Simulation summary

Q: What does r2SCAN+rVV10 give for CsLiZnTe2 (I-4m2, No. 119)?
A: The unit cell volume (10 atoms) is 307.1 Å³.